DFT results

According to r²SCAN, Ca2Au4ZnGe3 (P-4m2) has an ωp of 5.18 eV, an rms electron group velocity at EF of 7.58 ×10⁵ m/s, a ρ·λ of 14.4 ×10⁻¹⁶ Ω m², a min. plasma freq. of 4.95 eV, a largest principal plasma frequency of 5.30 eV and a product of bulk resistivity and mean free path (ρ0λ) along the optimal axis of 13.1 ×10⁻¹⁶ Ω m².
At the r²SCAN level, TiCuP2 (P4/nmm) shows an ωp of 4.18 eV, an rms electron group velocity at EF of 5.18 ×10⁵ m/s, a ρ·λ of 15.4 ×10⁻¹⁶ Ω m², a min. plasma freq. of 2.81 eV, a largest principal plasma frequency of 4.71 eV and a product of bulk resistivity and mean free path (ρ0λ) along the optimal axis of 12.1 ×10⁻¹⁶ Ω m².
According to r²SCAN, YPdGa (Pnma, no. 62) has an ωp of 3.78 eV, an rms electron group velocity at EF of 4.42 ×10⁵ m/s, a ρ·λ of 16.0 ×10⁻¹⁶ Ω m², a min. plasma freq. of 3.08 eV, a largest principal plasma frequency of 4.12 eV and a product of bulk resistivity and mean free path (ρ0λ) along the optimal axis of 13.4 ×10⁻¹⁶ Ω m².
According to r²SCAN, TmNi₂Si₂ (I4/mmm, no. 139) has an ωp of 5.11 eV, an rms electron group velocity at EF of 4.77 ×10⁵ m/s, a ρ·λ of 9.99 ×10⁻¹⁶ Ω m², a min. plasma freq. of 4.62 eV, a largest principal plasma frequency of 5.98 eV and a product of bulk resistivity and mean free path (ρ0λ) along the optimal axis of 7.82 ×10⁻¹⁶ Ω m².
At the r²SCAN level, CaCo₂C₂ (I4/mmm, no. 139) shows an ωp of 3.94 eV, an rms electron group velocity at EF of 5.50 ×10⁵ m/s, a ρ·λ of 17.6 ×10⁻¹⁶ Ω m², a min. plasma freq. of 3.65 eV, a largest principal plasma frequency of 4.07 eV and a product of bulk resistivity and mean free path (ρ0λ) along the optimal axis of 17.3 ×10⁻¹⁶ Ω m².
According to r2SCAN+rVV10, Cu₂AlGeTe₄ (I-42m, no. 121) has an ωp of 2.28 eV, an rms electron group velocity at EF of 4.16 ×10⁵ m/s, a ρ·λ of 40.5 ×10⁻¹⁶ Ω m², a min. plasma freq. of 1.00 eV, a largest principal plasma frequency of 2.71 eV and a product of bulk resistivity and mean free path (ρ0λ) along the optimal axis of 29.3 ×10⁻¹⁶ Ω m².
At the r²SCAN level, BaCrN₃ (P2₁/m, no. 11) shows an ωp of 1.23 eV, an rms electron group velocity at EF of 2.80 ×10⁵ m/s, a ρ·λ of 97.4 ×10⁻¹⁶ Ω m², a min. plasma freq. of 0.81 eV, a largest principal plasma frequency of 1.61 eV and a product of bulk resistivity and mean free path (ρ0λ) along the optimal axis of 60.0 ×10⁻¹⁶ Ω m².
At the r²SCAN level, Mg₄Pd₂In (P6₃/mmc, no. 194) shows an ωp of 5.91 eV, an rms electron group velocity at EF of 8.79 ×10⁵ m/s, a ρ·λ of 12.9 ×10⁻¹⁶ Ω m², a min. plasma freq. of 5.00 eV, a largest principal plasma frequency of 6.31 eV and a product of bulk resistivity and mean free path (ρ0λ) along the optimal axis of 11.5 ×10⁻¹⁶ Ω m².
According to r²SCAN, MgNiIn (P2₁/m, no. 11) has an ωp of 4.73 eV, an rms electron group velocity at EF of 6.42 ×10⁵ m/s, a ρ·λ of 14.7 ×10⁻¹⁶ Ω m², a min. plasma freq. of 3.79 eV, a largest principal plasma frequency of 5.38 eV and a product of bulk resistivity and mean free path (ρ0λ) along the optimal axis of 11.6 ×10⁻¹⁶ Ω m².
At the r²SCAN level, Ba₂Ag₂Sn (C2/c, no. 15) shows an ωp of 0.90 eV, an rms electron group velocity at EF of 3.21 ×10⁵ m/s, a ρ·λ of 219 ×10⁻¹⁶ Ω m², a min. plasma freq. of 0.68 eV, a largest principal plasma frequency of 1.17 eV and a product of bulk resistivity and mean free path (ρ0λ) along the optimal axis of 144 ×10⁻¹⁶ Ω m².
At the r²SCAN level, TaNb₃C₂As₂ (P3m1, no. 156) shows an ωp of 5.16 eV, an rms electron group velocity at EF of 6.79 ×10⁵ m/s, a ρ·λ of 12.9 ×10⁻¹⁶ Ω m², a min. plasma freq. of 4.92 eV, a largest principal plasma frequency of 5.60 eV and a product of bulk resistivity and mean free path (ρ0λ) along the optimal axis of 11.5 ×10⁻¹⁶ Ω m².
According to r²SCAN, Ni7GaSb2As2 (I4/mmm) has an ωp of 4.12 eV, an rms electron group velocity at EF of 5.48 ×10⁵ m/s, a ρ·λ of 17.3 ×10⁻¹⁶ Ω m², a min. plasma freq. of 1.85 eV, a largest principal plasma frequency of 4.87 eV and a product of bulk resistivity and mean free path (ρ0λ) along the optimal axis of 12.7 ×10⁻¹⁶ Ω m².
According to r²SCAN, IrPtB (P2₁/m, no. 11) has an ωp of 6.58 eV, an rms electron group velocity at EF of 7.23 ×10⁵ m/s, a ρ·λ of 9.05 ×10⁻¹⁶ Ω m², a min. plasma freq. of 6.05 eV, a largest principal plasma frequency of 7.07 eV and a product of bulk resistivity and mean free path (ρ0λ) along the optimal axis of 7.47 ×10⁻¹⁶ Ω m².
At the r²SCAN level, Cr₂Rh₈Pt (C2/m, no. 12) shows an ωp of 3.69 eV, an rms electron group velocity at EF of 2.68 ×10⁵ m/s, a ρ·λ of 10.6 ×10⁻¹⁶ Ω m², a min. plasma freq. of 3.42 eV, a largest principal plasma frequency of 4.02 eV and a product of bulk resistivity and mean free path (ρ0λ) along the optimal axis of 8.87 ×10⁻¹⁶ Ω m².
According to r²SCAN, CaAg₅ (F-43m, no. 216) has an ωp of 5.98 eV, an rms electron group velocity at EF of 8.50 ×10⁵ m/s and a ρ·λ of 12.9 ×10⁻¹⁶ Ω m².
According to r²SCAN, MnFeAl12 (Amm2) has an ωp of 2.70 eV, an rms electron group velocity at EF of 4.06 ×10⁵ m/s, a ρ·λ of 30.4 ×10⁻¹⁶ Ω m², a min. plasma freq. of 1.83 eV, a largest principal plasma frequency of 3.44 eV and a product of bulk resistivity and mean free path (ρ0λ) along the optimal axis of 19.9 ×10⁻¹⁶ Ω m².